tetragonal TiHfSb (I4/mmm) | DFT-r2SCAN | ΔE_f -0.4 eV atom⁻¹
V2Rh3Pd3 (Pmmm) | DFT-r2SCAN | saturation magnetisation μ_0M_s 0.027 T | P(E_F) 44 %
orthorhombic MgHgSe2 (Pmn21), p-type conduction | r2SCAN+SOC (remark: The undoped crystal's own electrons and holes change the coefficient by 10 μV/K or more up to 10¹⁸ per cm³ at 900 K, and the second set's often at heavier doping and lower temperature too. Those values hang on the gap, and on giving electrons and holes the same relaxation time. r2SCAN usually makes a gap too narrow. HSE06 gives these bands a gap of 1.31 eV) | peak τ-scaled power factor σS²/τ at 300 K 8.5 ×10¹⁰ W/(m K² s) | peak τ-scaled power factor σS²/τ at 600 K 15 ×10¹⁰ W/(m K² s) | peak τ-scaled power factor σS²/τ at 900 K 24 ×10¹⁰ W/(m K² s)
trigonal Au4Ga3Sn3 (P3m1) | DFT-r2SCAN | ΔE_f -0.2 eV atom⁻¹
orthorhombic Ba2BN2F (Pnma), silicon dopant on a boron site | r2SCAN with HSE06 band edges | unpaired electron count at charge +1 0.00 | unpaired electron count at charge 0 1 | unpaired electron count at charge -1 0.00 | unpaired electron count at charge -2 1
Nb3CoB7 (Cmcm) | DFT-r2SCAN | elastic tensor component C11 551 GPa | elastic tensor component C12 145 GPa | elastic tensor component C13 156 GPa | elastic tensor component C22 563 GPa | elastic tensor component C23 162 GPa | elastic tensor component C33 565 GPa
FeSbS (P21/c), P on S's site, in the growth that favours it most | r2SCAN with HSE06 band edges | defect formation energy at mid-gap 0.20 eV
monoclinic Ag2MnF5 (C2/c) | r2SCAN+U and HSE06 | frequency of the most intense IR-active phonon 523 cm^-1 | intensity of the strongest infrared line 326 km/mol | infrared intensity sum 1780 km/mol | highest longitudinal-optic (LO) polar mode frequency 619 cm^-1